Compound	Symmetry	Theory	Result
orthorhombic FeIr	Pnma	DFT-r2SCAN	DOS(EF) (with SOC) 0.75 per eV per atom; E_coh with spin-orbit coupling 5.58 eV/atom
Ba(PF6)F	P-1	DFT-r2SCAN	P–F nearest-neighbor distance 1.60 angstrom; Ba–F nearest-neighbor distance 2.52 angstrom
Cs4NaMn3Br12	Im-3m	r2SCAN+U+rVV10	mean atomic volume 31 Å³/atom
hexagonal CaBi	P63/mmc	r2SCAN+rVV10	computed electronic band gap 0.0 eV